Calculated properties

Crystal, Space group, Functional, Remark, Magnetic moment [μB per formula unit]
WZn3As4, No. 121, r²SCAN+rVV10, -, 0.00
SrSiN2, No. 122, DFT (r2SCAN), -, 0.00
LuAsTe, No. 129, DFT (PBE), -, 0.00
Ti3Cr3BP2, No. 189, DFT (r2SCAN), -, 3.18
Cr2Nb13O15, No. 12, DFT (r2SCAN), the magnetic order is undecided, 0.00
neptunium diantimonide, No. 64, hybrid DFT (HSE06), other calculations of this phase find no net moment, 3.80
MnCo3Ga2, No. 123, DFT (LDA), another spin order may be lower, 4.29
BiZnO2Cl, No. 11, r²SCAN+rVV10, -, 0.00
CsCuO2, No. 63, hybrid DFT (HSE06), -, 0.00
Bi2FeO6, No. 136, DFT (r2SCAN), -, 0.00
Mg2WPd9, No. 123, DFT (r2SCAN), -, 0.00
FeCr(BO3)2, No. 155, r²SCAN+rVV10, -, 0.00